compound	space group	system	method	remark	result
Pt2Sn	Pnma	-	DFT-r2SCAN	-	calculated band gap 0.00 eV
BaSrMgTe3	Pnma	T/K = 600	r2SCAN+rVV10	-	median free path of the heat carriers 6.2 nm; median vg of heat-carrying phonons 1.7 km s⁻¹; median phonon scattering time for heat-carrying modes 3.6 ps
Sn3Te2I2	C2/m	-	r2SCAN+rVV10	-	convex hull distance ΔE_hull 26 meV/atom; atomisation energy per atom 2.98 eV atom⁻¹; crystal density 5.61 g/cm^3; E_form (SOC) -0.344 eV atom⁻¹
CsAgHfCl6	P-31c	-	r2SCAN+rVV10	-	magnitude of e²qQ/h at the Cl site 11.3 MHz; highest NQR transition frequency for Cl 6.08 MHz
CoMnBr4	C2/m	-	r2SCAN+U+rVV10	-	net spin moment 0.00 μB/atom
Hf3Ta3In2	I4mm	-	MACE-MPA-0 (machine-learned potential)	-	bulk modulus K 118 GPa
Bi4V2O11	P1	-	DFT-r2SCAN	-	mean atoms-in-molecules (AIM) charge on Bi 2.01 e; mean atoms-in-molecules (AIM) charge on V 2.27 e; mean atoms-in-molecules (AIM) charge on O -1.14 e
La6N5F	C2/m	-	DFT-r2SCAN	-	bulk modulus K 117 GPa
R-3m GeSb2Te4(0001) on Fm-3m PrN(100)	-	-	r2SCAN+rVV10	-	work of separation per unit area 0.63 J/m²; d_min (film–substrate) 2.15 angstrom; interfacial dipole shift 1.32 eV
LaAgMgFeO6	Pc	-	r2SCAN+U	-	mean atoms-in-molecules (AIM) charge on Ag 1.14 e; mean atoms-in-molecules (AIM) charge on La 2.17 e; mean atoms-in-molecules (AIM) charge on Mg 1.77 e; mean atoms-in-molecules (AIM) charge on Fe 1.95 e; mean atoms-in-molecules (AIM) charge on O -1.17 e
In2STe2	Imm2	-	PBEsol on HSE06 bands + spin-orbit coupling	-	orientation-averaged electron mobility at room temperature 405.9 cm²/(V s)
Sc2CoNiGa10	P4/mmm	-	DFT-r2SCAN	-	unscreened Drude plasma energy 4.80 eV; minimum unscreened plasma energy over polarizations 3.01 eV; lowest volume plasmon energy Ep 14.95 eV; opaque-surface solar absorptance α_sol 40 %; T_vis of a 10 nm film 16 %; hyperbolic spectral bandwidth Δ(ħω) 0.00 eV
Ni3AlO6	P-3m1	-	r2SCAN+U	-	saturation magnetization 0.35 T; spin polarization of the density of states at the Fermi level 100 %
Y2Rh5SnB2	P4/mbm	-	DFT-r2SCAN	-	N(EF) 0.19 per eV per atom
MgSc2O	R3m	-	DFT-PBEsol	-	lowest zone-center optical phonon frequency (negative if imaginary) 112.2 1/cm
TiNiCu	I4mm	-	DFT-r2SCAN	without LO-TO splitting	top zone-centre optical mode 285 1/cm
VW3Mo4	Pmmm	-	DFT-r2SCAN	metallic, and in good metals electrons carry most of the heat	Pugh ratio (K/G) 2.13; longitudinal elastic wave velocity (vl) 5.87 km s⁻¹; transverse sound velocity 3.16 km s⁻¹; mean sound velocity vm 3.52 km s⁻¹; θD 421 K; minimum lattice thermal conductivity κ_min 1.1 W/(m·K)
FeRhSi2	P4/mmm	-	WC	-	mean density of states in a window of roughly ±0.2 eV centred on EF 0.611 states/eV per atom; average electron speed at the Fermi level 3.374 10⁵ m/s; spin polarisation near the Fermi level 62.26 %; maximum atom-resolved spin moment 0.863 μB
Au4SnP10	R3m	-	DFT-r2SCAN	-	3p orbital population per P atom (occupied states) 3.5; mean energy of the filled phosphorus 3p states measured from the Fermi level -5.09 eV
Ba3Bi2	I-42d	-	r2SCAN+rVV10	-	elastic modulus c11 49.2 GPa; elastic modulus c12 9.7 GPa; elastic modulus c13 11.5 GPa; elastic modulus c33 50.3 GPa; elastic modulus c44 12.8 GPa; elastic modulus c66 11.4 GPa
GaNbMoO7	P-1	-	r2SCAN+rVV10	-	net spin moment 0.00 μB/atom
Na3TeO3F3	R3	at p = 3 GPa	DFT-HSE06	without LO-TO splitting	top zone-centre optical mode 825 1/cm
La5Si2Bi	I4/mcm	-	DFT-r2SCAN	-	shortest Si–Si distance 2.64 angstrom; nearest-neighbour bond length d(La–Si) 3.13 angstrom; nearest-neighbour bond length d(La–Bi) 3.46 angstrom
Sr3W2O9	C2/c	Nb_W center	r2SCAN with HSE06 band edges	further charges may be stable	emission linewidth at room temperature for electron capture by the 0 charge state 0.74 eV
Na2ZrTeSe2	C2/m	-	DFT-HSE06	-	calculated band gap 1.65 eV
Ga8As7N	F-43m	-	DFT-r2SCAN	-	bulk modulus K 77 GPa
La4CoSb2	I4/mmm	-	r2SCAN+rVV10	-	N(EF) 0.75 per eV per atom
Pb3FeSn12Te16	R3m	-	r2SCAN+rVV10	-	bulk modulus K 37 GPa
Y2PdZn16	R3m	-	DFT-r2SCAN	-	ε2 at 0.5 eV excluding the intraband (Drude) term 141; ε2 at 0.75 eV excluding the intraband (Drude) term 64; ε2 at 1 eV excluding the intraband (Drude) term 41; ε2 at 1.25 eV excluding the intraband (Drude) term 29; ε2 at 1.5 eV excluding the intraband (Drude) term 25; ε2 at 2 eV excluding the intraband (Drude) term 18
Nb5VMo2	C2	uniaxial strain ε = -1.5% along [100]	DFT-PBEsol	-	lowest zone-center optical phonon frequency (negative if imaginary) 156.3 1/cm
MgF2	Pbcn	-	DFT-r2SCAN	-	average on-site force constant of Mg 198 N/m; average on-site force constant of F 129 N/m
CaPbO3	Pnma	-	DFT-r2SCAN	-	hole effective mass along [100] 1.0 m_0; b-axis hole mass mh,b 1.6 m_0; hole effective mass along c 1.9 m_0